Calculated properties

DFT (r2SCAN) predicts that SrCu2Ag3 in P6/mmm has a ρλ product along the least favorable axis of 15.2 ×10⁻¹⁶ Ω m². DFT (r2SCAN) predicts that Al1 Nb2 Pd9 in P4/mmm, #123 has a ρλ product along the least favorable axis of 28.4 ×10⁻¹⁶ Ω m² and a current spin polarisation P of 18 %. DFT (r2SCAN) predicts that Ca1 Cu2 Si2 Sr1 in P3̄m1, #164 has a ρλ product along the least favorable axis of 78.3 ×10⁻¹⁶ Ω m². DFT (r2SCAN) predicts that Ga14 Mg1 Sn1 in Amm2, #38 has a ρλ product along the least favorable axis of 17.2 ×10⁻¹⁶ Ω m². r2SCAN+rVV10 predicts that CoPtS4 in C2/m has a ρλ product along the least favorable axis of 44.1 ×10⁻¹⁶ Ω m². DFT (r2SCAN) predicts that Ga3 Rh1 Sc2 in P6₃/mmc, #194 has a ρλ product along the least favorable axis of 63.9 ×10⁻¹⁶ Ω m² and a current spin polarisation P of 1 %. DFT (r2SCAN) gives Nb6 Sn1 Zn1 in Cmmm, #65 a ρλ product along the least favorable axis of 20.3 ×10⁻¹⁶ Ω m². DFT (r2SCAN) gives Mg2ZrRh3 in P-3m1 a ρλ product along the least favorable axis of 19.3 ×10⁻¹⁶ Ω m². DFT (r2SCAN) predicts that Pd4 Sb1 in P1̄, #2 has a ρλ product along the least favorable axis of 16.4 ×10⁻¹⁶ Ω m². DFT (r2SCAN) predicts that EuHgSn in P63mc has a ρλ product along the least favorable axis of 165 ×10⁻¹⁶ Ω m² and a current spin polarisation P of 35 %. DFT (r2SCAN) gives Ru1 Ta3 W1 in Cmcm, #63 a ρλ product along the least favorable axis of 26.6 ×10⁻¹⁶ Ω m². DFT (r2SCAN) gives Au1 In4 Pt1 Y2 in Amm2, #38 a ρλ product along the least favorable axis of 35.6 ×10⁻¹⁶ Ω m².